Ti₃Nb₃Pt₂ (Pmm2, #25)
functional: r2SCAN+D3(BJ)-ATM
density of states within about 0.2 eV of the Fermi level: 0.596 states/eV per atom

Co2ZrGe2 (I4/mmm), -1.6% biaxial strain in the (110) plane
functional: r2SCAN+rVV10
density of states within about 0.2 eV of the Fermi level: 0.535 states/eV per atom
energy relative to the unstrained cell: 8.607 meV/atom
mean in-plane stress, positive in tension: -6.175 GPa

Tl₃H₂Cl (Immm, #71), at 1.5 GPa
functional: GGA-PBEsol
density of states within about 0.2 eV of the Fermi level: 0.231 states/eV per atom

β-PdCu, -1.5% biaxial strain in the (111) plane, other dimensions held
functional: r²SCAN
density of states within about 0.2 eV of the Fermi level: 0.792 states/eV per atom
mean Fermi velocity: 3.549 10⁵ m/s
energy relative to the unstrained cell: 8.023 meV/atom
mean in-plane stress, positive in tension: -6.779 GPa

HfZrCuNiSn₄ (Pmm2, #25)
functional: DFT-LDA
density of states within about 0.2 eV of the Fermi level: 0.569 states/eV per atom

Zr6VSb2 (P-62m)
functional: GGA-PBEsol
density of states within about 0.2 eV of the Fermi level: 0.771 states/eV per atom
shear modulus (Hill average): 51.31 GPa
Young's modulus (Hill average): 134.2 GPa
elastic constant C11: 182.7 GPa
elastic constant C12: 106.2 GPa
elastic constant C13: 82.49 GPa

SiGe4C (P3m1), at 6 GPa
functional: r2SCAN+D3(BJ)
density of states within about 0.2 eV of the Fermi level: 0.071 states/eV per atom

ordered CaIrGa₀.₅Al₀.₅ (C2/c, #15), (0 0 1) facet, 6.2 Å film
functional: SG4
density of states within about 0.2 eV of the Fermi level: 0.516 states/eV per atom